| Crystal | Symmetry | Functional | Plasma frequency [eV] | Rms Fermi velocity [×10⁵ m/s] | Resistivity times mean free path [×10⁻¹⁶ Ω m²] | Lowest plasma frequency [eV] | Highest plasma frequency [eV] | Resistivity times mean free path along best axis [×10⁻¹⁶ Ω m²] |
|---|---|---|---|---|---|---|---|---|
| Eu2O2(SO4) | C2/c | DFT (r2SCAN) | 0.25 | 0.69 | 624 | 0.06 | 0.32 | 378 |
| BiZr | P4/nmm | r2SCAN+rVV10 | 4.53 | 6.11 | 15.5 | 2.61 | 5.23 | 11.9 |